Calculated properties

## K$_{2}$Cd$_{3}$Te$_{4}$ [Pnma]
r2SCAN+rVV10 results
electron effective mass: 0.20 mₑ

## CaInSnH [P3m1]
rSCAN results
electron effective mass: 0.20 mₑ

## YMgInS$_{4}$ [Imma]
r²SCAN results
electron effective mass: 0.23 mₑ

## SrSnS$_{2}$ [Pmn2$_{1}$]
r2SCAN+rVV10 results
electron effective mass: 0.28 mₑ

## MgCd2Zn4Te7 [R3m], +1.5% biaxial strain in the (0001) plane, other dimensions held
r²SCAN results
electron effective mass: 0.11 mₑ

## BaZnPH [P3m1]
TASK results
electron effective mass: 0.22 mₑ

## full-Heusler Ba$_{2}$HgSn
r²SCAN results
electron effective mass: 0.15 mₑ

## Li$_{2}$InAlSe$_{4}$ [I$\bar{4}$]
WC results
electron effective mass: 0.26 mₑ

## Sr3CuMnO6 [C2/c]
r2SCAN+U results
electron effective mass: 11.00 mₑ

## CaZn2Cl6 [C2/m]
r2SCAN+rVV10 results
electron effective mass: 0.53 mₑ

## Ba$_{4}$CuAuBi$_{2}$ [P4/mmm]
r²SCAN results
electron effective mass: 0.16 mₑ

## W$_{3}$S$_{2}$Se$_{4}$ [P3m1], uniaxially strained by +0.5% along [11$\bar{2}$0]
HLE16 results
electron effective mass: 0.53 mₑ

## MgAlInSiO$_{6}$ [R3]
HSE12s results
electron effective mass: 0.38 mₑ

## Sr$_{4}$OCl$_{6}$ [P6$_{3}$mc]
r2SCAN+rVV10 results
electron effective mass: 0.41 mₑ

## C$_{4}$H$_{10}$NO$_{5}$Re [Pca2$_{1}$], P = 1 GPa
r2SCAN+D3(BJ) results
remark: doubtful
electron effective mass: 8.14 mₑ

## Sn$_{2}$GeS$_{4}$ [P2$_{1}$/m]
r2SCAN+rVV10 results
electron effective mass: 0.38 mₑ

## MnWF$_{6}$ [R$\bar{3}$]
r2SCAN+U results
electron effective mass: 26.00 mₑ

## Ra2AmSbO6 [R-3m]
r²SCAN results
electron effective mass: 2.70 mₑ

## Cs$_{2}$LiNF$_{6}$ [Fm$\bar{3}$m], P = 6 GPa
HSE results
electron effective mass: 1.66 mₑ

## CsHgTlCl$_{6}$ [P312], uniaxially strained by +3% along [11$\bar{2}$0]
mBJ results
electron effective mass: 2.42 mₑ

## CaLaFeSbO$_{6}$ [P1]
r2SCAN+U results
electron effective mass: 0.55 mₑ

## Co3OF5 [P-1]
r2SCAN+U results
electron effective mass: 11.00 mₑ

## HgCdGeSe$_{4}$ [I$\bar{4}$]
r2SCAN+rVV10 results
electron effective mass: 0.13 mₑ

## SeO$_{2}$ [P2$_{1}$2$_{1}$2$_{1}$], +3.6% [100]/[001] shear strain
MGGAC results
electron effective mass: 1.34 mₑ

## C$_{19}$H$_{15}$BBrNO$_{2}$ [P$\bar{1}$]
r2SCAN+rVV10 results
electron effective mass: 7.00 mₑ

## SiC [P3m1]
optB88-vdW results
electron effective mass: 0.36 mₑ
experiment: SiC (α, wurtzite, P63mc): electron mass = 0.6 m_e

## RbBeF$_{3}$ [P2$_{1}$2$_{1}$2$_{1}$]
r²SCAN results
electron effective mass: 0.58 mₑ

## Na$_{2}$ZnSiS$_{4}$ [I$\bar{4}$], P = 2 GPa
TASK results
remark: doubtful
electron effective mass: 1.61 mₑ

## Cs$_{5}$Rb$_{3}$Te$_{4}$ [Pm]
GGA-PBEsol results
electron effective mass: 0.26 mₑ

## HgZn$_{2}$S$_{3}$ [R3m]
mTASK results
electron effective mass: 0.22 mₑ

## Ba$_{2}$CmSbO$_{6}$ [R$\bar{3}$]
r²SCAN results
electron effective mass: 0.44 mₑ

## TlRb2CO3F [P21/m]
r²SCAN results
electron effective mass: 0.88 mₑ